First-principles data

Formula & Space group & Case & Theory & Remark & Result \\
\hline
pyrochlore Sm2Ge2O7 & - & vacancy on the O sublattice & r2SCAN, against HSE06's band edges & 4f levels left out & donor transition level below the conduction band minimum 1.18 eV; acceptor transition level relative to the valence band maximum 4.55 eV; trap depth of the deepest defect level, relative to the nearest band edge 1.18 eV \\
cubic pyrochlore Sc2Ge2O7 & - & H in an interstitial position & r2SCAN, against HSE06's band edges & - & donor transition level below the conduction band minimum 1.68 eV; trap depth of the deepest defect level, relative to the nearest band edge 1.68 eV; acceptor transition level relative to the valence band maximum 3.92 eV; H⁺ interstitial formation energy at the top of the valence band (chemical potential from H2 gas) -1.40 eV \\
triclinic CuGe12Si16P3 & #1 & Cl in an interstitial position & r2SCAN, against HSE06's band edges & - & donor transition level below the conduction band minimum 0.10 eV; acceptor transition level relative to the valence band maximum 0.54 eV; trap depth of the deepest defect level, relative to the nearest band edge 0.10 eV \\
monoclinic ordered Ga0.125Al0.875N & #8 & Pd at the Al position & r2SCAN, against HSE06's band edges & - & donor transition level below the conduction band minimum 3.83 eV; acceptor transition level relative to the valence band maximum 2.73 eV; trap depth of the deepest defect level, relative to the nearest band edge 2.50 eV; defect emission peak energy 2.23 eV; classical carrier capture barrier ΔEb 2.45 eV \\